DFT results

| formula | symmetry | system | functional | remark | result | experimental value |
|---|---|---|---|---|---|---|
| amorphous Al38Si31B16Mg15 oxynitride with 30% N | - | - | r2SCAN+rVV10 | a learned potential made the glass | Cahill–Pohl κ$_{min}$ at 300 K 1.4 W/(m K); Cahill–Pohl κ$_{min}$(T → ∞) 1.8 W/(m K); speed of sound (longitudinal) 7.70 km s⁻¹; transverse sound velocity 4.34 km s⁻¹ | - |
| Mn2RuSi | F-43m | neutral Ru vacancy, Ru-rich | r²SCAN | - | formation energy E$_f$ 0.7 eV | - |
| MgRh4Zn3 | R-3m | (11-20) surface, 10.6 Å film | r²SCAN | - | mean distance to the closest neighbouring atom 2.563 Å; film thickness (nucleus to nucleus) 8.863 Å; smallest interatomic separation 2.529 Å | - |
| BeHg$_3$Te$_4$ (beryllium mercury telluride) | I$\bar{4}$2m | - | PET-OMat-S (machine-learned potential) | - | ΔH$_f$ -0.2 eV per atom | - |
| Al2B4N5P | R3 | - | HSE12s | - | calculated band gap 2.9 eV | - |
| BrF$_8$Na$_2$ | C2/m | - | r²SCAN | - | m$_e$* at 2° from c 29 m₀ | - |
| α-Zr | - | - | isotropic Eliashberg theory in r2SCAN | - | superconducting critical temperature T$_c$ (isotropic Migdal–Eliashberg, r2SCAN) 1.4 K | superconducting temperature = 0.546 K (natural isotopic composition) |
| PbCo3(P2O7)2 | P21/c | - | r2SCAN+U | - | electric field gradient V$_{zz}$ at Pb 8.43 ×10²¹ V/m²; η of the EFG at Pb 0.93 | - |
| Rb3BaMg2H9 | P-3m1 | - | r²SCAN | - | m$_e$* in the ab plane 0.62 m₀; electron m* (∥ c) 0.64 m₀ | - |
| LiAgP2 | Cc | - | HSE06 | - | calculated band gap 0.6 eV | - |
| Bi$_2$Po$_2$S | R$\bar{3}$m | atomically thin sheet, 2 layers thick | HSEsol | - | calculated smallest valence-to-conduction band gap at the same k-point 0.821 eV | - |
| intermetallic NbRhPt$_4$ | Cmmm | - | r²SCAN | - | size of the spin moment per rhodium atom with spin-orbit interaction included 0.01 μB; total m$_s$ (with SOC) 0.02 μB per formula unit | - |
| InGaAs (In fraction 0.625)/In$_{0.4375}$Al$_{0.5625}$As$_{0.4375}$P$_{0.5625}$ heterojunction on a (001) In$_{0.375}$Al$_{0.625}$As substrate | - | - | HSE06 with spin–orbit coupling | - | conduction band step from In$_{0.625}$Ga$_{0.375}$As to In$_{0.4375}$Al$_{0.5625}$As$_{0.4375}$P$_{0.5625}$ 0.756 eV; valence band step from In$_{0.4375}$Al$_{0.5625}$As$_{0.4375}$P$_{0.5625}$ to In$_{0.625}$Ga$_{0.375}$As 0.565 eV; calculated band gap E$_g$ of In$_{0.625}$Ga$_{0.375}$As 0.557 eV; calculated band gap E$_g$ of In$_{0.4375}$Al$_{0.5625}$As$_{0.4375}$P$_{0.5625}$ 1.88 eV | - |
| BaP$_3$ (barium phosphide) | C2/m | - | r2SCAN+rVV10 and r2SCAN | - | electron Fröhlich coupling constant 0.698; electron polaron binding energy 15 meV; polaron effective mass m*$_p$ (electron) 0.46 m₀; hole–LO-phonon Fröhlich coupling α$_h$ 1.01; hole polaron binding energy 21 meV; h⁺ polaron eff. mass 0.88 m₀ | - |
| C5H6O6U | P21/c | (011) surface, ending in half a plane of O over H, from the bulk band edges | r2SCAN+rVV10 | - | surface ionisation energy 7.8 eV | - |
| FeCo$_3$B$_4$ (iron cobalt boride) | Pm | - | r2SCAN with spin–orbit coupling | - | spin magnetization 0.19 T | - |
| intermetallic Au$_3$AgZn$_4$ | R$\bar{3}$m | 10 GPa | r²SCAN | - | relative volume change -6.383 % | - |
| ZrGaAl2 | I4/mmm | neutral Al-on-Zr antisite, 36-atom cell | PBEsol | - | DOS within ~0.4 eV of E$_F$ 0.322 states/eV per atom | - |
| O$_4$PtSe | Cmcm | - | r²SCAN | doubtful | hole eff. mass (directional harmonic avg.) 2.477 m₀ | - |
| Ti5NbO12 | C2/m | (110) surface, ending in O over O and 2 Ti | r²SCAN | - | workfunction 4.2 eV | - |
| Th2CCl3 | C2/m | - | r2SCAN+rVV10 | - | C44 16.7 GPa; C55 15.2 GPa; C66 23.0 GPa; C15 2.8 GPa; C25 8.3 GPa; C35 17.3 GPa | - |
| RbNaS (rubidium sodium sulfide) | P4/nmm | (100) slab, thickness t = 9.3 Å | SCAN | - | surface EA 1.3 eV | - |
| 3c-Fe$_7$Se$_8$ | - | - | r²SCAN | - | C11 106 GPa; C12 43.7 GPa; C13 44.8 GPa; C33 126 GPa; C44 24.6 GPa; C14 2.9 GPa | - |
| Cd$_2$PbS$_2$Se | Cmc2$_1$ | - | PET-MAD-S 1.6 (machine-learned potential) | - | min. optical phonon freq. at Γ (imag. as negative) 36.28 cm-1 | - |